Computed values

When the scandium zirconium sulfide Sc₇Zr₂S₁₁ (P1̄, no. 2) (metal: Li, role: anode) is calculated with DFT-r2SCAN, the average discharge voltage to a 0.05 V cutoff vs. Li metal is 0.32 V, the capacity for lithium uptake on discharge to 0.05 V is 694 mAh/g and the volume change on Li uptake down to 0.05 V is 90 %.